Task: estimate the optB88-vdW result for Cs2TiI6 (space group Fm-3m) (remark: doubtful: it includes the strain energy of another functional's geometry).
Answer: E_f -1.55 eV/atom

Task: estimate the DFT-r2SCAN result for AgGa (space group Pmmn).
Answer: E_f 0.02 eV/atom

Q: What does r2SCAN+rVV10 give for a randomly mixed alloy of Cd₀.₇₅Mn₀.₂₅Se (space group F4̄3m)?
A: The E_f is -0.76 eV/atom.

Q: What does DFT-PBEsol give for TiW (space group Cmme)?
A: The E_f is 0.02 eV/atom.

Q: What does PET-MAD-S 1.6+D3(BJ) (machine-learned potential) give for BaBiK (space group F4̄3m)?
A: The E_f is -0.92 eV/atom.

Q: What does DFT-r2SCAN give for AuCdCsS₂ (space group Cmme)?
A: The E_f is -0.88 eV/atom.

Task: estimate the DFT-r2SCAN result for Co₂SbTe (space group P6̄m2).
Answer: E_f -0.02 eV/atom

Q: What does DFT-r2SCAN give for CuAu-type BiLi?
A: The E_f is -0.41 eV/atom.

Q: What does r2SCAN+rVV10 give for CH₄N₃Rb (space group Pnma)?
A: The E_f is -0.40 eV/atom.

Q: What does DFT-r2SCAN give for Pd₆SbZr (space group P4/mmm)?
A: The E_f is -0.59 eV/atom.

Q: What does DFT-PBEsol give for CuMnRbTe₂ (space group I4̄m2)?
A: The E_f is -0.40 eV/atom.

Q: What does DFT-r2SCAN give for As₃Ca₆O₂ (space group I4/mmm)?
A: The E_f is -1.98 eV/atom.

Q: What does r2SCAN+rVV10 give for C17H14Cl2O4 (space group P-1)?
A: The E_f is -0.24 eV/atom.

Q: What does DFT (LDA) give for θ-Fe4Al13 (space group C2/m)?
A: The E_f is -0.35 eV/atom.

Task: estimate the PET-OMATPES (a learned potential that was trained on r2SCAN), at its own relaxed structure and not DFT's result for α-Mn₃O₄.
Answer: E_f -2.10 eV/atom
Measurements on it find a formation enthalpy of -1387 kJ/mol (298 K).

Task: estimate the OFR2 result for BaMgO₂ (space group P4/mmm).
Answer: E_f -2.09 eV/atom

Task: estimate the DFT-r2SCAN result for Sc4BiSbSe2 (space group P2/m).
Answer: E_f -1.37 eV/atom

Q: What does DFT-r2SCAN give for Ge₃LaRh (space group I4mm)?
A: The E_f is -0.80 eV/atom.

Q: What does DFT (LDA) give for AsLi₃ (space group P6₃/mmc) (remark: doubtful: it includes the strain energy of another functional's geometry)?
A: The E_f is -0.77 eV/atom.
As measured, it has a formation enthalpy of -340 kJ/mol.

Task: estimate the DFT-r2SCAN result for Ba2InSn7 (space group P-4m2).
Answer: E_f -0.35 eV/atom

Q: What does r2SCAN+rVV10 give for As₉Ba₇Ga₄ (space group Pmmn)?
A: The E_f is -1.12 eV/atom.

Q: What does r2SCAN+U+rVV10 give for Ca2Ni3O8 (space group C2/m)?
A: The E_f is -1.58 eV/atom.

Task: estimate the DFT-r2SCAN result for AgAlSc₂ (space group Fm3̄m).
Answer: E_f -0.37 eV/atom

Q: What does DFT-r2SCAN give for AgBHf₂O₆ (space group Pbca)?
A: The E_f is -2.91 eV/atom.